{"formula": "CaLiO₆SbSi", "sg": "P4₂/n", "xc": "r2SCAN, harmonic, at constant volume", "harmonic heat capacity at 298 K by r2SCAN [J/(mol K)]": 178}
{"formula": "C₃Nb₃Ta", "sg": "Cmcm", "xc": "PBEsol+DMFT", "electronic heat capacity coefficient γ [mJ/(mol K²)]": 7.903}
{"formula": "ScGaCr2O6", "sg": "R3", "xc": "r2SCAN+U", "isochoric heat capacity (50 K) [J/(mol K)]": 11, "isochoric heat capacity (100 K) [J/(mol K)]": 52, "isochoric heat capacity (200 K) [J/(mol K)]": 135, "isochoric heat capacity (298 K) [J/(mol K)]": 182, "isochoric heat capacity (600 K) [J/(mol K)]": 229, "isochoric heat capacity (1000 K) [J/(mol K)]": 242}
{"formula": "stillwellite-type AsBBaO₅", "xc": "r2SCAN", "vibrational entropy (50 K) [J/(mol K)]": 16.0, "vibrational entropy (100 K) [J/(mol K)]": 47.2, "vibrational entropy (200 K) [J/(mol K)]": 104.8, "vibrational entropy (298 K) [J/(mol K)]": 152.0, "vibrational entropy (600 K) [J/(mol K)]": 260.8, "vibrational entropy (1000 K) [J/(mol K)]": 354.4}
{"formula": "Ca₃Ge₄Ru₂", "sg": "C2/m", "xc": "r2SCAN", "energy above hull [meV/atom]": 49, "cohesive energy [eV/atom]": 4.42, "states at Fermi level [per eV per atom]": 0.43, "unenhanced Sommerfeld coefficient [mJ/(mol K²)]": 9.09, "density [g/cm³]": 5.46}
{"formula": "CoHg₄Y₅", "sg": "P4/mmm", "xc": "PBEsol+DMFT", "electronic heat capacity coefficient γ [mJ/(mol K²)]": 29.48}
{"formula": "Co₃V", "sg": "Pm3̄m", "xc": "r2SCAN", "energy above hull [meV/atom]": 42, "cohesive energy [eV/atom]": 4.75, "states at Fermi level [per eV per atom]": 0.66, "unenhanced Sommerfeld coefficient [mJ/(mol K²)]": 6.20, "density [g/cm³]": 8.73}
{"formula": "AlGaSb₂", "sg": "I4̄2d", "xc": "PBEsol", "lowest optical phonon at the zone centre (negative if imaginary) [cm⁻¹]": 55.22, "heat capacity at constant pressure at 300 K [J/(mol K)]": 93.36}
{"formula": "TaNb2Au6", "sg": "R-3m", "xc": "PBEsol+DMFT", "electronic heat capacity coefficient γ [mJ/(mol K²)]": 6.822}
{"formula": "Ca2Pt4AgSn3", "sg": "P-4m2", "xc": "r2SCAN", "energy above hull [meV/atom]": 78, "cohesive energy [eV/atom]": 4.66, "states at Fermi level [per eV per atom]": 0.52, "unenhanced Sommerfeld coefficient [mJ/(mol K²)]": 12.3, "density [g/cm³]": 10.23, "formation energy with spin-orbit coupling [eV/atom]": -0.677}
{"formula": "Zr6NiS2", "sg": "P-62m", "xc": "r2SCAN", "energy above hull [meV/atom]": 83, "cohesive energy [eV/atom]": 5.83, "states at Fermi level [per eV per atom]": 0.52, "unenhanced Sommerfeld coefficient [mJ/(mol K²)]": 11.07, "density [g/cm³]": 6.72}
{"formula": "Cd₂PuRb₂Te₄", "sg": "C2/m", "xc": "r2SCAN+rVV10", "energy above hull [meV/atom]": 54, "cohesive energy [eV/atom]": 3.01, "states at Fermi level [per eV per atom]": 0.34, "unenhanced Sommerfeld coefficient [mJ/(mol K²)]": 7.29, "density [g/cm³]": 5.92, "formation energy with spin-orbit coupling [eV/atom]": -0.973}
{"formula": "Cu6Pd2BiSb", "sg": "P-6m2", "case": "on the lattice of Cu6In2BiSb", "xc": "PBEsol+DMFT", "electronic heat capacity coefficient γ [mJ/(mol K²)]": 9.58}
{"formula": "AsSe₇Sn₄", "sg": "Cm", "xc": "r2SCAN+rVV10", "energy above hull [meV/atom]": 62, "cohesive energy [eV/atom]": 3.34, "states at Fermi level [per eV per atom]": 0.33, "unenhanced Sommerfeld coefficient [mJ/(mol K²)]": 9.4, "density [g/cm³]": 5.84, "formation energy with spin-orbit coupling [eV/atom]": -0.344}
{"formula": "N₃RuTa₂", "sg": "P6̄2m", "case": "(101̄0) slab, 4.4 Å thick", "xc": "PBEsol+DMFT", "electronic heat capacity coefficient γ [mJ/(mol K²)]": 21.450}
{"formula": "AuBaPd₂", "sg": "R3̄m", "xc": "r2SCAN", "energy above hull [meV/atom]": 0.0, "cohesive energy [eV/atom]": 4.04, "states at Fermi level [per eV per atom]": 0.28, "unenhanced Sommerfeld coefficient [mJ/(mol K²)]": 2.60, "density [g/cm³]": 10.67, "formation energy with spin-orbit coupling [eV/atom]": -0.623}
{"formula": "DyGa2", "sg": "P6/mmm", "case": "element: Ga", "xc": "r2SCAN, harmonic", "ratio of the lowest phonon gap's upper edge to its lower (1 if there is no gap) by r2SCAN": 1, "zero-point energy by r2SCAN [meV per atom]": 25.6, "vibrational entropy at 298 K by r2SCAN [J/(mol K)]": 117.6, "mean frequency of Ga's vibrations by r2SCAN [cm⁻¹]": 160, "mean force constant of Ga by r2SCAN [N/m]": 132, "root-mean-square displacement of Ga along one axis at 0 K by r2SCAN [Å]": 0.0455}
{"formula": "TaZr₅", "sg": "Cm", "xc": "r2SCAN", "energy above hull [meV/atom]": 109, "cohesive energy [eV/atom]": 5.96, "states at Fermi level [per eV per atom]": 0.97, "unenhanced Sommerfeld coefficient [mJ/(mol K²)]": 13.68, "density [g/cm³]": 7.90, "formation energy with spin-orbit coupling [eV/atom]": 0.106}
{"formula": "MnSiV", "sg": "P6̄2m", "xc": "r2SCAN", "energy above hull [meV/atom]": 41, "cohesive energy [eV/atom]": 4.63, "states at Fermi level [per eV per atom]": 0.65, "unenhanced Sommerfeld coefficient [mJ/(mol K²)]": 4.59, "density [g/cm³]": 5.82}
{"formula": "BiSbZr₆", "sg": "Pm3̄", "xc": "r2SCAN", "energy above hull [meV/atom]": 81, "cohesive energy [eV/atom]": 5.24, "states at Fermi level [per eV per atom]": 1.35, "unenhanced Sommerfeld coefficient [mJ/(mol K²)]": 25.52, "density [g/cm³]": 8.09, "formation energy with spin-orbit coupling [eV/atom]": -0.352}
{"formula": "Co₆InNi", "sg": "P4/mmm", "case": "at the lattice parameters of NiCo₆Al", "xc": "PBEsol+DMFT", "electronic heat capacity coefficient γ [mJ/(mol K²)]": 75.176}
{"formula": "MoSn2SSe5", "sg": "P3m1", "xc": "PBEsol+DMFT", "electronic heat capacity coefficient γ [mJ/(mol K²)]": 9.189}
{"formula": "In₂Se₃Tl₂", "sg": "C2/m", "xc": "r2SCAN+rVV10", "energy above hull [meV/atom]": 5, "cohesive energy [eV/atom]": 3.15, "states at Fermi level [per eV per atom]": 0.008, "unenhanced Sommerfeld coefficient [mJ/(mol K²)]": 0.133, "density [g/cm³]": 6.80, "formation energy with spin-orbit coupling [eV/atom]": -0.525}
{"formula": "CN₃Ru₂V₂", "sg": "Cmmm", "xc": "PBEsol+DMFT", "electronic heat capacity coefficient γ [mJ/(mol K²)]": 11.072}
{"formula": "CuRuZr₄", "sg": "Cmmm", "xc": "r2SCAN", "energy above hull [meV/atom]": 23, "cohesive energy [eV/atom]": 5.77, "states at Fermi level [per eV per atom]": 0.57, "unenhanced Sommerfeld coefficient [mJ/(mol K²)]": 8.10, "density [g/cm³]": 7.64}
{"formula": "PuSi", "sg": "Pnma", "xc": "r2SCAN", "energy above hull [meV/atom]": 0.0, "cohesive energy [eV/atom]": 4.63, "states at Fermi level [per eV per atom]": 0.40, "unenhanced Sommerfeld coefficient [mJ/(mol K²)]": 1.88, "density [g/cm³]": 10.08, "formation energy with spin-orbit coupling [eV/atom]": -0.658, "experiment": "density = 10.15 g/cm³ (FeB type, X-ray density)"}
{"formula": "Rb3Tl2PaS6", "sg": "C2/m", "xc": "r2SCAN+rVV10", "energy above hull [meV/atom]": 62, "cohesive energy [eV/atom]": 3.92, "states at Fermi level [per eV per atom]": 0.22, "unenhanced Sommerfeld coefficient [mJ/(mol K²)]": 6.2, "density [g/cm³]": 5.31, "formation energy with spin-orbit coupling [eV/atom]": -1.193}
{"formula": "Sr2PuZrN4", "sg": "P2/m", "xc": "r2SCAN", "energy above hull [meV/atom]": 19, "cohesive energy [eV/atom]": 5.39, "states at Fermi level [per eV per atom]": 0.01, "unenhanced Sommerfeld coefficient [mJ/(mol K²)]": 0.16, "density [g/cm³]": 7.58, "formation energy with spin-orbit coupling [eV/atom]": -1.450}
{"formula": "CuNV₂Zr", "sg": "P4/mmm", "xc": "PBEsol+DMFT", "electronic heat capacity coefficient γ [mJ/(mol K²)]": 12.045}
{"formula": "B₄Nd", "sg": "P4/mbm", "xc": "r2SCAN", "vibrational entropy (50 K) [J/(mol K)]": 3.5, "vibrational entropy (100 K) [J/(mol K)]": 14.0, "vibrational entropy (200 K) [J/(mol K)]": 37.5, "vibrational entropy (298 K) [J/(mol K)]": 62.0, "vibrational entropy (600 K) [J/(mol K)]": 126.0, "vibrational entropy (1000 K) [J/(mol K)]": 183.0}
{"formula": "Mn", "sg": "Fm3̄m", "case": "at 10 GPa", "xc": "PBEsol+DMFT", "electronic heat capacity coefficient γ [mJ/(mol K²)]": 5.353, "experiment": "Mn (phase not stated) at ambient pressure: Sommerfeld coefficient = 13.8 mJ/(mol K²) (2 to 4 K)"}
{"formula": "RhTa₆W", "sg": "Pm3̄", "xc": "r2SCAN", "energy above hull [meV/atom]": 26, "cohesive energy [eV/atom]": 7.83, "states at Fermi level [per eV per atom]": 0.75, "unenhanced Sommerfeld coefficient [mJ/(mol K²)]": 14.08, "density [g/cm³]": 16.43, "formation energy with spin-orbit coupling [eV/atom]": -0.190}